Within r2SCAN meta-GGA, Sc₃HfC₂Se₂ (space group No. 156) is found to have an unscreened free-electron (Drude) plasma energy of 2.98 eV, a minimum Drude plasma frequency over polarization directions of 0.65 eV, an energy of the lowest plasmon mode of 1.03 eV, an onset of interband transitions of 0.35 eV, an above-plasmon transparency window width of 0.36 eV and a solar absorptivity of the opaque material of 62 %.

Within PBEsol+DMFT, MgYCo₄ (space group No. 216) is found to have a calculated E_gap of 0.00 eV.

ZrTa₂Si (space group No. 63) was studied in r2SCAN meta-GGA, where its unscreened free-electron (Drude) plasma energy equals 3.15 eV, its minimum Drude plasma frequency over polarization directions equals 2.77 eV, its energy of the lowest plasmon mode equals 19.00 eV, its solar absorptivity of the opaque material equals 44 %, its light transmittance τv of a 10 nm layer equals 22 % and its hyperbolic bandwidth equals 0.00 eV.

ZrPtSSe₃ (space group No. 8) was studied in HSE06+BSE, where its photon energy of the first optically allowed exciton resonance equals 1.539 eV.

Al₃PAs₂ (space group No. 156) (+1% uniaxial strain along [1-100]) was studied in r2SCAN meta-GGA, where its average strain perpendicular to the loading direction equals -0.240 %.

Mg₂RhAu (space group No. 225) was studied in r2SCAN meta-GGA, where its volume per atom equals 15.8 Å³/atom.

A neutral F vacancy (site 1 of 3) in SrCrF5 (space group C2/c) (28-atom cell) was studied in r²SCANh (remark: doubtful), where its calculated largest spacing between adjacent energy levels near the Fermi level equals 1.445 eV.

Within r2SCAN meta-GGA, SrNiAuZn (space group No. 160) is found to have a lowest Γ-point phonon frequency excluding acoustic modes (imaginary reported as negative) of 72.59 cm-1.